Calculated properties

## Ir2Mg3P2 (Cmcm, #63)
r²SCAN results
⟨ε2^inter⟩ (800–2500 nm): 29

## PrAgPb (P63mc)
r²SCAN results
⟨ε2^inter⟩ (800–2500 nm): 19

## DyPtSn (P-62m)
r²SCAN results
⟨ε2^inter⟩ (800–2500 nm): 16

## Ir5Ru4 (I4/mmm, #139)
r²SCAN results
⟨ε2^inter⟩ (800–2500 nm): 60

## Cu4Sc3Ge2 (P-62m, #189)
r²SCAN results
⟨ε2^inter⟩ (800–2500 nm): 19

## RhGa3 (Cmcm)
r²SCAN results
⟨ε2^inter⟩ (800–2500 nm): 24

## ZnPd2Hf (Pmmn, #59)
r²SCAN results
⟨ε2^inter⟩ (800–2500 nm): 26

## Al2Zn2ScLa (P-3m1, #164)
r²SCAN results
⟨ε2^inter⟩ (800–2500 nm): 22

## Al2WTa (Pm, #6)
r²SCAN results
⟨ε2^inter⟩ (800–2500 nm): 26

## Cu2GeSe3 (P31m)
r²SCAN results
⟨ε2^inter⟩ (800–2500 nm): 8.5

## Al2CuZr (P4/mmm, #123)
r²SCAN results
⟨ε2^inter⟩ (800–2500 nm): 21

## BiZr4SbP2 (P-6m2, #187)
r²SCAN results
⟨ε2^inter⟩ (800–2500 nm): 34

## Co2CsP2 (I4/mmm, #139)
r²SCAN results
⟨ε2^inter⟩ (800–2500 nm): 7.5

## InNi2Y4Si4 (C2/m, #12)
r²SCAN results
⟨ε2^inter⟩ (800–2500 nm): 25

## Pt2ScLaSi2 (P-3m1, #164)
r²SCAN results
⟨ε2^inter⟩ (800–2500 nm): 19

## Ti3CTe3 (P21/m, #11)
r²SCAN results
⟨ε2^inter⟩ (800–2500 nm): 18

## Pd2NiZr (P4/mmm, #123)
r²SCAN results
⟨ε2^inter⟩ (800–2500 nm): 14

## AuSrBaSi3 (Fmmm, #69)
r²SCAN results
⟨ε2^inter⟩ (800–2500 nm): 14

## InAg7Sr2 (P-4m2, #115)
r²SCAN results
⟨ε2^inter⟩ (800–2500 nm): 43

## ZnZr4C3 (P63/mmc, #194)
r²SCAN results
⟨ε2^inter⟩ (800–2500 nm): 34

## Al2AgBa (R-3m, #166)
r²SCAN results
⟨ε2^inter⟩ (800–2500 nm): 17

## Sc6Ge2As3Te (C2/m, #12)
r²SCAN results
⟨ε2^inter⟩ (800–2500 nm): 17

## Ta2Ru5P (Pbam)
r²SCAN results
⟨ε2^inter⟩ (800–2500 nm): 36

## ZrScP (P-62m, #189)
r²SCAN results
⟨ε2^inter⟩ (800–2500 nm): 19

## Sc3SbPO (P21/m, #11)
r²SCAN results
⟨ε2^inter⟩ (800–2500 nm): 9.6

## SrIrB (Cmce)
r²SCAN results
⟨ε2^inter⟩ (800–2500 nm): 23

## Ti2Zr3Sc (P-62m, #189)
r²SCAN results
⟨ε2^inter⟩ (800–2500 nm): 48

## U3YP4 (Cmmm, #65)
r²SCAN results
⟨ε2^inter⟩ (800–2500 nm): 14

## IrSc2Si2 (P4/mbm, #127)
r²SCAN results
⟨ε2^inter⟩ (800–2500 nm): 18

## PtPd2Ru (P4mm, #99)
r²SCAN results
⟨ε2^inter⟩ (800–2500 nm): 95

## Hf2Pd3Pt (P4mm)
r²SCAN results
⟨ε2^inter⟩ (800–2500 nm): 22

## Y6BTe5 (C2/m)
r2SCAN+rVV10 results
⟨ε2^inter⟩ (800–2500 nm): 4.7